DFT results

HSE06+D3 run on zinc-blende BeSe (F4̄3m, #216) finished: calculated VBM–CBM gap = 3.38 eV; vs measured: band gap 4.0 eV
HSE06 run on tetragonal Ba11 Ir4 O24 (I4₁/a, #88) finished: calculated VBM–CBM gap = 0.94 eV